Calculated properties

Formula; Symmetry; Method; Remark; Result
Cu5Y2Zn12; R-3m, No. 166; r2SCAN; -; "shortest Cu–Zn distance 2.50 angstrom; smallest copper–copper separation d_min 2.56 angstrom; shortest Y–Cu distance 3.02 angstrom"
Mn5Sc2; C2, No. 5; r2SCAN; the magnetic order is undecided; "highest magnetic moment on any atom 4.05 Bohr magnetons; J_s 0.00 T; unsigned degree of spin polarisation at E_F 0.00 %; E(lowest non-FM order) − E(FM) -223 meV per magnetic atom"
C8H24Cl2N4; P21/c; r2SCAN+rVV10 shifted to the HSE06 gap; -; "long-wavelength refractive index 1.59; high-frequency dielectric constant ε_∞ 2.53; optical constant n at 589 nm 1.61; birefringence Δn at long wavelengths 0.016; birefringence Δn at 589 nm 0.017; Abbe number (ν_d) 61"
CoFe2P2Rh; Pmc2_1, No. 26; r2SCAN; -; volume 11.4 Å³ per atom